monoclinic K₃HoP₂O₈ (space group P2₁/m, monoclinic), at 600 kelvin by r2SCAN meta-GGA → intragrain lattice thermal conductivity along a for a grain size of 100 nm 0.70 W/m-K, lattice thermal conductivity along the b axis within a single 100 nm grain 1.0 W/m-K, lattice contribution to the thermal conductivity along c within one grain of size 100 nm 0.93 W/m-K
huntite-type gadolinium aluminum borate, at 300 kelvin by r2SCAN meta-GGA → intragrain lattice thermal conductivity along a for a grain size of 100 nm 7.9 W/m-K, lattice thermal conductivity along the b axis within a single 100 nm grain 7.9 W/m-K, lattice contribution to the thermal conductivity along c within one grain of size 100 nm 7.6 W/m-K
monoclinic Mg₅CaS₆ (space group C2/m, monoclinic), at 300 kelvin by r2SCAN meta-GGA → intragrain lattice thermal conductivity along a for a grain size of 100 nm 4.8 W/m-K, lattice thermal conductivity along the b axis within a single 100 nm grain 4.3 W/m-K, lattice contribution to the thermal conductivity along c within one grain of size 100 nm 4.8 W/m-K
monoclinic iron germanide (space group C2/m, monoclinic), at 300 kelvin by r2SCAN meta-GGA (remark: metallic, and in good metals electrons carry most of the heat; the lattice part leaves out scattering by electrons, so may be too high) → intragrain lattice thermal conductivity along a for a grain size of 100 nm 2.1 W/m-K, lattice thermal conductivity along the b axis within a single 100 nm grain 4.2 W/m-K, lattice contribution to the thermal conductivity along c within one grain of size 100 nm 4.5 W/m-K